DFT results

compound  space group  functional  result
Ni1 O6 Pt3  Cmmm, No. 65  r2SCAN+U  volume of the unit cell (Z = 2) 223.2 Å³
K1 Li3 S4 Ti1  P4̄3m, No. 215  DFT-PBEsol  unit cell volume 223.1 Å³; number of atoms in the cell 9
Bi1 O3 Sr1  P2₁/c, No. 14  DFT-r2SCAN  volume of the unit cell 310.0 Å³; number of atoms in the cell 20; volume per atom 15.50 Å³
Cs2 Hg1 Se2  Pbam, No. 55  MS2  volume of the unit cell (Z = 2) 416.6 Å³
Cu1 Sc1 Se2  P3m1, No. 156  rev-vdW-DF2  volume of the conventional unit cell 97.03 Å³; number of formula units Z 1; volume per atom 24.26 Å³
Mo3 W4  Fmm2, No. 42  rSCAN  volume of the unit cell 443.5 Å³; number of atoms in the cell 28
Bi1 Hf1 Ni1  F4̄3m, No. 216  DFT-r2SCAN  cell volume V (Z = 4) 240.0 Å³; volume per atom 20.00 Å³
Cl1 F1 Li1  I4/mmm, No. 139  DFT-HSE06  cell volume 184.3 Å³; number of atoms in the cell 12
WReSe4  P-6m2  rev-vdW-DF2  cell volume V 122.5 Å³; number of atoms in the cell 6; volume per atom 20.42 Å³
KPCl6  F-43m  r2SCAN+rVV10  unit-cell volume (Z = 4) 843.8 Å³
indium monotelluride-I  -  DFT-PBEsol  cell volume (16 atoms) 487.2 Å³
Al1 In1 Sb2  Pmm2, No. 25  DFT-r2SCAN  unit cell volume 386.3 Å³; number of formula units Z 3